crystal; symmetry; system; method; result
Rb2CoF6 (rubidium cobalt fluoride); Fm-3m; 300 K; r2SCAN+U; "median free path ℓ of the phonons that carry heat 8.4 nm; median velocity of the phonons responsible for heat conduction 1.6 km s⁻¹; τ_median of heat-conducting phonons 4.8 ps"
Sc-Ru-Al compound Sc2Ru2Al; Immm; -; HSE06; Debye temperature from elastic constants 307.6 K
CdBeS2 (cadmium beryllium sulfide); P-4m2; -; r²SCAN; "formation energy relative to the convex hull 95 meV/atom; atomisation energy per atom 3.62 eV/atom; ρ 3.99 g/cc"
ScSnMoO6 (scandium tin molybdenum oxide); P4_2nm; -; r2SCAN+U; "mean on-site interatomic force constant (IFC) for Sc 233 N/m; mean on-site interatomic force constant (IFC) for Sn 390 N/m; mean on-site interatomic force constant (IFC) for Mo 475 N/m; mean on-site interatomic force constant (IFC) for O 218 N/m"